Computed values

tetragonal Ca$_{2}$Rh$_{3}$ZnP$_{4}$ (P$\bar{4}$m2) | r2SCAN | unit cell volume (Z = 1) 157.9 Å³
A15 Nb3Pt (Pm-3n) | PET-OMat-S (machine-learned potential) | volume of the unit cell 140.6 Å³ | number of formula units Z 2 | volume per atom 17.57 Å³
γ-TiCu | PBE | unit cell volume 57.80 Å³ | number of formula units Z 2 | volume per atom 14.45 Å³
tetragonal BeCrO$_{4}$ (I$\bar{4}$) | PBEsol | volume of the unit cell 197.2 Å³ | number of formula units Z 2 | volume per atom 16.43 Å³
orthorhombic LiCuS (Cmcm) | r2SCAN+D3(BJ) | cell volume V (Z = 4) 170.0 Å³
cubic La$_{3}$YN (Pm$\bar{3}$m) | PBE | unit cell volume (Z = 1) 143.3 Å³ | volume per atom 28.66 Å³
tetragonal Zn$_{3}$Cu$_{2}$O$_{4}$Cl$_{2}$ (I4/mmm) | LDA | volume of the conventional unit cell (22 atoms) 252.1 Å³
BaPbRu2O6 (I-42m) | PBE | unit cell volume 258.6 Å³ | number of atoms in the cell 20